AgRh<sub>2</sub>S<sub>4</sub> in Fd-3m, cubic / r2SCAN / mean net atomic charge of Ag from Bader analysis: 0.47 e / mean net atomic charge of Rh from Bader analysis: 0.63 e / mean net atomic charge of S from Bader analysis: -0.43 e
Ba<sub>2</sub>V<sub>4</sub>Te<sub>3</sub>O<sub>18</sub> in C2/c, monoclinic / r2SCAN / mean net atomic charge of Ba from Bader analysis: 1.70 e / mean net atomic charge of V from Bader analysis: 2.25 e / mean net atomic charge of Te from Bader analysis: 2.50 e / mean net atomic charge of O from Bader analysis: -1.11 e